Simulation summary

compound  space group  theory  result
trigonal K<sub>2</sub>MgCoH<sub>6</sub>  P-3m1  DFT (r2SCAN)  cell volume 139.0 Å³; number of atoms in the cell 10
MnBa2H7  Cm  DFT (r2SCAN)  cell volume 263.9 Å³; number of atoms in the cell 20; volume per atom 13.19 Å³